{"compound": "B₄MgMn", "space_group": "Pbam", "method": "a learned potential, quasi-harmonic to first order, at constant pressure, on a structure that the potential relaxed and DFT didn't", "heat capacity at constant pressure at 300 K by a learned potential [J/(mol K)]": 95.4}
{"compound": "BaMg₂Sb₂", "space_group": "P3̄m1", "method": "a learned potential, quasi-harmonic to first order, at constant pressure, on a structure that the potential relaxed and DFT didn't", "heat capacity at constant pressure at 300 K by a learned potential [J/(mol K)]": 120.5}